r²SCAN run on NbTiB4 (space group Pmma, orthorhombic), m/n superlattice, m = 2, n = 2 finished: average nearest-neighbor distance around Nb (CN = 12) = 2.423 Å